Calculated properties

Compound  Symmetry  Method  Result
Pd<sub>5</sub>B  P2<sub>1</sub>/c, monoclinic  r²SCAN  cell volume V (24 atoms) 332.2 Å³
In<sub>3</sub>Ga<sub>2</sub>Al<sub>2</sub>Sb<sub>7</sub>  R3m, rhombohedral  PBEsol  cell volume V (hexagonal axes) 1314 Å³; number of formula units Z 3